crystal  space group  theory  magnetic moment [μB/formula unit]
SrMg2Sb2  P-3m1  r²SCAN  0.00
Cu2MgSiS4  I-42m  r2SCAN+rVV10  0.00
Co3Al  Fm-3m  revTPSS  4.20
intermetallic LaIr  Pm-3m  PBE  0.00